{"formula": "tetragonal AgCd₂AlS₄", "sg": "I4̄2m", "case": "antisite Al on the Cd sublattice (AlCd), in the growth that favours it most", "xc": "r²SCAN with HSE06 band edges", "formation energy at the VBM for charge state +1 [eV]": -1.14, "formation energy at the VBM for charge state 0 [eV]": 1.29}
{"formula": "orthorhombic BaTb₂S₄", "sg": "Pnma", "case": "antisite Tb on the Ba sublattice (TbBa), in the growth that favours it most", "xc": "r²SCAN+rVV10 with HSE06 band edges", "formation energy at the VBM for charge state +1 [eV]": -1.65, "formation energy at the VBM for charge state 0 [eV]": 0.90}
{"formula": "monoclinic ZnWO₄", "case": "Sm-for-Zn substitution (SmZn), in the growth that favours it most", "xc": "r²SCAN with HSE06 band edges", "remark": "further charges may be stable", "formation energy at the VBM for charge state +1 [eV]": -2.53, "formation energy at the VBM for charge state 0 [eV]": 1.38}
{"formula": "ZnRh2Se4", "sg": "Fd-3m", "case": "Se vacancy, in the growth that favours it most", "xc": "r²SCAN with HSE06 band edges", "formation energy at the VBM for charge state +2 [eV]": 1.16, "formation energy at the VBM for charge state +1 [eV]": 1.40, "formation energy at the VBM for charge state 0 [eV]": 1.95, "formation energy at the VBM for charge state -1 [eV]": 3.02, "formation energy at the VBM for charge state -2 [eV]": 4.41, "formation energy at the VBM for charge state -3 [eV]": 6.15}
{"formula": "monoclinic Mg₂Pt₃O₈", "sg": "C2/m", "case": "antisite Pt on the Mg sublattice (PtMg), in equilibrium with the phases into which the crystal would decompose", "xc": "r²SCAN with HSE06 band edges", "formation energy at the VBM for charge state 0 [eV]": 2.19, "formation energy at the VBM for charge state -1 [eV]": 4.85, "formation energy at the VBM for charge state -2 [eV]": 6.94, "formation energy at the VBM for charge state -3 [eV]": 9.71}
{"formula": "monoclinic AgMnO₄", "sg": "P2₁/c", "case": "Cd-for-Ag substitution (CdAg), in equilibrium with the phases into which the crystal would decompose", "xc": "r²SCAN with HSE06 band edges", "remark": "further charges may be stable", "formation energy at the VBM for charge state 0 [eV]": 1.05}
{"formula": "α-neodymium metaborate", "case": "Co incorporated on the Nd sublattice, under the most favorable growth conditions for the defect", "xc": "r²SCAN with HSE06 band edges", "remark": "further charges may be stable", "formation energy at the VBM for charge state +1 [eV]": 3.21, "formation energy at the VBM for charge state 0 [eV]": 3.15, "formation energy at the VBM for charge state -1 [eV]": 4.83, "formation energy at the VBM for charge state -2 [eV]": 10.27, "formation energy at the VBM for charge state -3 [eV]": 16.88, "formation energy at the VBM for charge state -4 [eV]": 22.56}
{"formula": "brannerite-type ZnV₂O₆", "case": "Li-for-Zn substitution (Li_Zn), in the growth that favours it most", "xc": "r²SCAN with HSE06 band edges", "formation energy at the VBM for charge state +3 [eV]": -0.34, "formation energy at the VBM for charge state +2 [eV]": -0.27, "formation energy at the VBM for charge state -1 [eV]": 2.55}
{"formula": "monoclinic NaSi", "sg": "C2/c", "case": "vacancy on the Na sublattice (VNa), site 8f at 0.13 0.09 0.46, in the growth that favours it most", "xc": "r²SCAN with HSE06 band edges", "formation energy at the VBM for charge state 0 [eV]": 1.70, "formation energy at the VBM for charge state -1 [eV]": 1.75}
{"formula": "antiperovskite Ca₃BiN", "sg": "Pm3̄m", "case": "O-for-N substitution (ON), in the growth that favours it most", "xc": "r²SCAN with HSE06 band edges", "formation energy at the VBM for charge state +1 [eV]": -1.05, "formation energy at the VBM for charge state 0 [eV]": -0.01}
{"formula": "CaTe2O5", "sg": "P21/c", "case": "Te on Ca's site, in the growth that favours it most", "xc": "r²SCAN with HSE06 band edges", "remark": "further charges may be stable", "formation energy at the VBM for charge state -2 [eV]": 8.93}
{"formula": "perovskite CaZrS3", "sg": "Pnma", "case": "Li on Ca's site, in the growth that favours it most", "xc": "r²SCAN with HSE06 band edges", "formation energy at the VBM for charge state +1 [eV]": 0.77, "formation energy at the VBM for charge state 0 [eV]": 1.65, "formation energy at the VBM for charge state -1 [eV]": 1.81}
{"formula": "hexagonal Li₂O₂", "sg": "P6̄2m", "case": "F-for-O substitution (FO), site 4h at 1/3 2/3 0.19, in equilibrium with the phases into which the crystal would decompose", "xc": "r²SCAN with HSE06 band edges", "remark": "further charges may be stable", "formation energy at the VBM for charge state 0 [eV]": 0.87, "formation energy at the VBM for charge state -1 [eV]": 2.20}
{"formula": "AgMgAsO4", "sg": "I-4", "case": "O vacancy, in equilibrium with the phases into which the crystal would decompose", "xc": "r²SCAN with HSE06 band edges", "remark": "further charges may be stable", "formation energy at the VBM for charge state +1 [eV]": 1.09, "formation energy at the VBM for charge state 0 [eV]": 2.07}
{"formula": "monoclinic BiAsO₄", "sg": "P2₁/c", "case": "Mo-for-As substitution (MoAs), in the growth that favours it most", "xc": "r²SCAN with HSE06 band edges", "formation energy at the VBM for charge state +1 [eV]": -2.56, "formation energy at the VBM for charge state -1 [eV]": 3.87, "formation energy at the VBM for charge state -2 [eV]": 7.71, "formation energy at the VBM for charge state -3 [eV]": 11.63}
{"formula": "tetragonal Li₅La₅Si₄N₁₂", "sg": "P4̄b2", "case": "antisite Li on the La sublattice (LiLa), site 2d at 0 0.5 0.5, in the growth that favours it most", "xc": "r²SCAN with HSE06 band edges", "remark": "further charges may be stable", "formation energy at the VBM for charge state +2 [eV]": 2.93, "formation energy at the VBM for charge state +1 [eV]": 3.57, "formation energy at the VBM for charge state -1 [eV]": 4.79, "formation energy at the VBM for charge state -2 [eV]": 5.83}